Computed values

ZnZrNb₂O₈ (P2, no. 3) by r²SCAN+rVV10 -> max. AOFM for longitudinal acoustic waves 1.40 10⁻¹⁵ s³/kg, largest Brillouin scattering figure of merit n⁷p²/ρv 156 10⁻⁹ m² s/kg, pressure dependence of the mean index of refraction d⟨n⟩/dP 1.40 10⁻³ per GPa, largest stress-optical coefficient 10.26 per TPa
NaGeN (P63mc) by r²SCAN+rVV10 -> max. AOFM for longitudinal acoustic waves 7.95 10⁻¹⁵ s³/kg, largest Brillouin scattering figure of merit n⁷p²/ρv 99.0 10⁻⁹ m² s/kg, pressure dependence of the mean index of refraction d⟨n⟩/dP -2.83 10⁻³ per GPa, largest stress-optical coefficient 13.06 per TPa